DFT results

Within r2SCAN, Co2MnSi (P4/mmm) is found to have an average Bader volume of Co of 11.3 Å3, an average Bader volume of Mn of 9.6 Å3 and an average Bader volume of Si of 11.5 Å3.
Within r2SCAN+rVV10, Ba8Pt3S (R-3m) is found to have an average Bader volume of Ba of 45.7 Å3, an average Bader volume of Pt of 44.3 Å3 and an average Bader volume of S of 36.3 Å3.
GaPd3Sn4Y2 (P-4m2) was studied in r2SCAN, where its average Bader volume of Y equals 17.5 Å3, its average Bader volume of Pd equals 23.1 Å3, its average Bader volume of Ga equals 18.2 Å3 and its average Bader volume of Sn equals 23.3 Å3.
KAgYCl5 (C2/c) was studied in r2SCAN+rVV10, where its average Bader volume of K equals 22.3 Å3, its average Bader volume of Ag equals 23.9 Å3, its average Bader volume of Y equals 13.9 Å3 and its average Bader volume of Cl equals 33.4 Å3.
Within r2SCAN, BaGa2Rh2 (Fddd) is found to have an average Bader volume of Ba of 26.1 Å3, an average Bader volume of Rh of 22.9 Å3 and an average Bader volume of Ga of 17.9 Å3.
Within r2SCAN+rVV10, C11H8N4 (P21/m) is found to have an average Bader volume of C of 8.7 Å3, an average Bader volume of H of 5.9 Å3 and an average Bader volume of N of 18.9 Å3.
Ba2IrO4 (I4/mmm) was studied in r2SCAN, where its average Bader volume of Ba equals 22.6 Å3, its average Bader volume of Ir equals 11.8 Å3 and its average Bader volume of O equals 12.6 Å3.
In3La5 (I4/mcm) was studied in r2SCAN, where its average Bader volume of La equals 28.8 Å3 and its average Bader volume of In equals 40.5 Å3.
ordered Ba2SiTe2.5Se1.5 (P1) was studied in r2SCAN+rVV10, where its average Bader volume of Ba equals 28.4 Å3, its average Bader volume of Si equals 12.2 Å3, its average Bader volume of Te equals 46.8 Å3 and its average Bader volume of Se equals 35.8 Å3.
Within r2SCAN, GeMgP (R-3m) is found to have an average Bader volume of Mg of 6.7 Å3, an average Bader volume of Ge of 23.0 Å3 and an average Bader volume of P of 37.9 Å3.
Ag2Cl8NbRb (P-1) was studied in r2SCAN+rVV10, where its average Bader volume of Rb equals 29.0 Å3, its average Bader volume of Ag equals 20.9 Å3, its average Bader volume of Nb equals 10.9 Å3 and its average Bader volume of Cl equals 30.1 Å3.
Br6K2Na3Tl (C2/m) was studied in r2SCAN+rVV10, where its average Bader volume of K equals 21.4 Å3, its average Bader volume of Na equals 9.9 Å3, its average Bader volume of Tl equals 32.1 Å3 and its average Bader volume of Br equals 43.1 Å3.